Simulation summary

* Y5Ag4Al (space group P4/mmm): r²SCAN unit-cell volume (Z = 1) 237.7 Å³
* SiCl$_{3}$ (space group R-3): r2SCAN+D3(BJ) cell volume (hexagonal axes) 678.7 Å³, number of formula units Z 6
* Zn$_{4}$SnPbGe$_{2}$As$_{8}$ (space group C2): PET-MAD-S 1.6+D3(BJ) (machine-learned potential) unit-cell volume 761.7 Å³, number of atoms in the cell 32
* Y$_{2}$Sc$_{3}$N$_{5}$ (space group R-3m): PET-OMAD-S (machine-learned potential) cell volume (hexagonal axes) 371.3 Å³, number of formula units Z 3, volume per atom 12.38 Å³
* ferruccite (NaBF$_{4}$) (space group Cmcm): PET-MAD-S 1.6 (machine-learned potential) volume of the unit cell (24 atoms) 277.8 Å³, volume per atom 11.57 Å³
* Pd$_{3}$Si (space group R-3c): r²SCAN unit cell volume (hexagonal axes) 345.1 Å³, number of atoms in the cell 24
* Fr$_{2}$PdPtH$_{4}$ (space group Amm2): r²SCAN conventional cell volume 368.3 Å³, number of formula units Z 2
* LaGaO$_{2}$S (space group P4mm): r2SCAN+D3(BJ) unit-cell volume 83.31 Å³, number of formula units Z 1, volume per atom 16.66 Å³
* Li$_{4}$Pt$_{2}$AlGe (space group P-4m2): r²SCAN volume of the conventional unit cell 108.2 Å³, number of formula units Z 1, volume per atom 13.53 Å³
* YPa$_{2}$S$_{3}$ (space group I4/mmm): r²SCAN unit-cell volume (12 atoms) 250.8 Å³
* Mo$_{6}$IrAl (space group Pm-3): HSE unit cell volume 119.9 Å³, number of formula units Z 1, volume per atom 14.99 Å³
* Mg$_{2}$Y$_{3}$Sc (space group P4/mmm): rMS-RPBEl cell volume V 173.1 Å³, number of atoms in the cell 6